First-principles data

Task: estimate the r²SCAN+rVV10 result for Mn4 S1 Se3 (Pmm2).
Answer: cell volume V 150.2 Å³ and number of atoms in the cell 8

Q: What does r²SCAN give for Sr2Mg2Al15 (R-3m)?
A: The volume of the conventional unit cell (hexagonal axes) is 1106 Å³ and the number of atoms in the cell is 57.

Q: What does PBE give for Cl1 Hg2 P1 (R3m)?
A: The unit-cell volume (hexagonal axes, Z = 3) is 361.9 Å³.

Task: estimate the r²SCAN result for As2 Ge1 Sn1 (I-42d) (remark: doubtful: it relaxed to a cell whose proportions differ from the given one's by over 8%).
Answer: volume of the conventional unit cell 408.3 Å³ and number of atoms in the cell 16

Q: What does r²SCAN give for BaPtGe3 (Fmm2)?
A: The unit-cell volume is 433.5 Å³ and the number of atoms in the cell is 20.

Q: What does r²SCAN give for Ag1 Cu1 K2 Mg2 Se4 (P-1)?
A: The cell volume V (10 atoms) is 268.9 Å³.

Q: What does B3LYP give for As1 Se3 Tl3 (R3m) (remark: it relaxed far from the starting structure)?
A: The unit cell volume (hexagonal axes) is 770.1 Å³ and the number of formula units Z is 3.

Q: What does r²SCAN give for As1 Cu1 Si1 Ti1 (P4/nmm)?
A: The unit cell volume (Z = 2) is 116.6 Å³.

Q: What does r²SCAN+rVV10 give for Bi1 Ge1 In1 O6 (P312)?
A: The unit cell volume is 106.3 Å³, the number of formula units Z is 1 and the volume per atom is 11.81 Å³.

Task: estimate the r²SCAN+rVV10 result for ullmannite-type IrSbSe.
Answer: unit cell volume (Z = 4) 239.2 Å³

Q: What does r²SCAN give for Ga2Hf5N3 (R-3m)?
A: The unit cell volume (hexagonal axes) is 438.0 Å³ and the number of formula units Z is 3.

Q: What does PET-OMat-S (machine-learned potential) give for Ni3 Sr2 (Immm)?
A: The volume of the conventional unit cell (Z = 2) is 205.3 Å³ and the volume per atom is 20.53 Å³.

Task: estimate the PBE+D3(BJ) result for Hg1 Se1 Te1 Zn1 (R3m).
Answer: conventional cell volume (hexagonal axes, 12 atoms) 339.9 Å³

Q: What does WC give for InO (I4/mmm)?
A: The volume of the unit cell is 144.9 Å³ and the number of formula units Z is 4.

Q: What does PET-OMat-S+D3(BJ) (machine-learned potential) give for rhombohedral Al4C3?
A: The cell volume (hexagonal axes) is 238.7 Å³ and the number of formula units Z is 3.

Q: What does rigid-ion Morse (force field) give for Mg1 O4 Sc2 (R3m)?
A: The unit cell volume (hexagonal axes) is 263.1 Å³ and the number of atoms in the cell is 21.

Task: estimate the r²SCAN+D3(BJ) result for Bi1 I2 O2 Sc1 (P4mm).
Answer: unit-cell volume (Z = 1) 136.4 Å³

Q: What does r²SCAN+rVV10 give for Hf1 Pt2 S6 (C2/m)?
A: The unit cell volume (36 atoms) is 746.6 Å³ and the volume per atom is 20.74 Å³.

Task: estimate the PBE result for simple cubic Ge.
Answer: unit-cell volume (1 atom) 19.84 Å³ and volume per atom 19.84 Å³

Task: estimate the r²SCAN result for As2 O3 (Fdd2).
Answer: volume of the unit cell 744.9 Å³ and number of formula units Z 8

Task: estimate the r²SCAN+rVV10 result for Ba1 F1 N1 Sr1 (R3m).
Answer: cell volume V (hexagonal axes) 245.3 Å³ and number of atoms in the cell 12

Q: What does LDA give for YThN2 (P4/mmm)?
A: The cell volume is 62.02 Å³ and the number of atoms in the cell is 4.

Q: What does LDA give for Al1 Hf2 Ti1 (Fm-3m) (remark: doubtful)?
A: The cell volume is 288.8 Å³ and the number of atoms in the cell is 16.

Q: What does HSE06 give for Ba2 Co1 O6 U1 (Fm-3m)?
A: The unit cell volume is 580.9 Å³, the number of formula units Z is 4 and the volume per atom is 14.52 Å³.

Task: estimate the r²SCAN+U result for Cr1 Fe2 Ga1 O6 (Cm).
Answer: unit cell volume (Z = 2) 216.8 Å³

Task: estimate the PBE result for WZ InP.
Answer: unit cell volume 105.1 Å³ and number of atoms in the cell 4

Q: What does r²SCAN give for Au2 Cr1 (P6_3/mmc) (remark: not the ground state)?
A: The unit cell volume (Z = 2) is 104.0 Å³ and the volume per atom is 17.33 Å³.

Q: What does MACE-MPA-0 (machine-learned potential) give for Au1 Ba2 I1 O2 (R-3m)?
A: The cell volume (hexagonal axes, 18 atoms) is 538.3 Å³ and the volume per atom is 29.90 Å³.

Task: estimate the PBEsol result for Ba2 In4 Ir1 Pt1 (Amm2).
Answer: conventional cell volume 406.5 Å³ and number of atoms in the cell 16

Task: estimate the TPSS result for Ni1 Pt1 Si2 (P2_1).
Answer: unit-cell volume (16 atoms) 216.2 Å³

Task: estimate the PET-MAD-S 1.6 (machine-learned potential) result for In1 Li2 Se4 Y1 (P2/m).
Answer: volume of the conventional unit cell (Z = 1) 179.2 Å³ and volume per atom 22.40 Å³

Task: estimate the r²SCAN result for Mn2Th4As3N4 (I4/mmm).
Answer: unit cell volume (26 atoms) 516.1 Å³ and volume per atom 19.85 Å³